DFT results

formula & symmetry & method & net moment [μB/formula unit] \\
\hline
BiK₅O₅ & Cm, #8 & DFT (r2SCAN) & 0.00 \\